Q: What does DFT-r2SCAN give for PdNa2F6 (No. 150)?
A: The largest coupling of a shear thickness vibration is 0.5 %, the largest transverse coefficient e31,f of a clamped film is 0.08 C/m² and the largest harvesting figure e31,f²/ε is 0.2 GPa.